Calculated properties

Cd2Hg2ZnSTe4 (space group No. 8) was studied in LDA (remark: doubtful: it includes the strain energy of another functional's geometry), where its alloy formation enthalpy from the Cm parent compounds Cd4ZnSTe4 and Hg4ZnSTe4 equals 5.693 meV/atom.